Simulation summary

- Ga3AlN4 (Pm): r²SCAN, quasi-harmonic to first order, at constant pressure, with the electrons' part, if any r2SCAN-calculated heat capacity Cp at room temperature 136.0 J/(mol K)
- Sr₂MnRhO₆ (I4/m): r²SCAN+U energy above hull (E_hull) 48 meV per atom, density of states at the Fermi energy 0.38 per eV per atom, unrenormalised electronic heat capacity coefficient 9.0 mJ/(mol K²), ρ 6.15 g/cm^3